B3Ga4N7 [R3m, #160]; DFT (r2SCAN); cell volume V (hexagonal axes) 378.7 Å³; number of atoms in the cell 42; volume per atom 9.016 Å³
BGaInN4Sc [Pm, #6]; DFT (r2SCAN); cell volume V 92.89 Å³; number of atoms in the cell 8
PbBr2 [C2/m]; r2SCAN+rVV10; cell volume V (Z = 4) 384.0 Å³
Ge3Sn [C2/m, #12]; DFT-PBEsol; cell volume V 411.1 Å³; number of formula units Z 4